DFT results

Q: What does the study of doping limits (r²SCAN+rVV10, against HSE06's band edges) give for Ga3O3N in R-3m?
A: The n-type doping limit below the conduction band minimum is -0.15 eV and the EF − EV at the p-type doping limit is 2.69 eV.

Q: What does the study of doping limits (r²SCAN, against HSE06's band edges) give for columbite-type magnesium metavanadate in Pbcn?
A: The n-type doping limit below the conduction band minimum is 0.53 eV and the EF − EV at the p-type doping limit is 1.86 eV.